Simulation summary

Q: What does r2SCAN+rVV10 with HSE06 band edges give for O on Sb's site in K3Au3Sb2 (R-3m)?
A: The E_ZPL (hole capture, initial charge 0) is 0.97 eV, the lattice reorganization energy λ (h⁺ capture, initial q = 0) is 0.46 eV, the free-to-bound emission peak (radiative hole capture, initial q = 0) is 0.51 eV and the PL FWHM (300 K, hole capture, initial charge 0) is 0.36 eV.

Q: What does r2SCAN with HSE06 band edges give for Si vacancy in Al4SiO8 (C2/m) (remark: further charges may be stable)?
A: The E_ZPL (electron capture, initial charge -3) is 2.29 eV, the Franck–Condon relaxation energy on electron trapping by the -3 charge state is 1.32 eV, the mean energy of the phonons coupled to electron capture by a center of charge -3 is 83 meV, the Huang–Rhys factor S (lower bound, electron capture, q = -3) is 15.8, the classical energy barrier to non-radiative electron capture by the defect in charge state -3 is 0.18 eV and the PL peak position for radiative electron capture by the -3 charge state is 0.96 eV.

Q: What does r2SCAN with HSE06 band edges give for Rh_C in 4H-SiC (2a (0, 0, 0.19))?
A: The E_ZPL (hole capture, initial charge 0) is 2.53 eV, the lattice reorganization energy λ (h⁺ capture, initial q = 0) is 0.97 eV, the avg. phonon energy (h⁺ capture at q = 0) is 49 meV, the classical barrier for nonradiative hole capture in charge state 0 is 0.62 eV, the free-to-bound emission peak (radiative hole capture, initial q = 0) is 1.56 eV and the PL FWHM (300 K, hole capture, initial charge 0) is 0.60 eV.

Q: What does r2SCAN with HSE06 band edges give for a vanadium substitutional on Ti in Sm2Ti2O5S2 (I4/mmm)?
A: The E_ZPL (hole capture, initial charge -1) is 1.22 eV, the lattice reorganization energy λ (h⁺ capture, initial q = -1) is 0.70 eV, the avg. phonon energy (h⁺ capture at q = -1) is 79 meV, the lower bound on the Huang–Rhys factor S for hole capture in charge state -1 is 8.9 and the classical barrier for nonradiative hole capture in charge state -1 is 0.10 eV.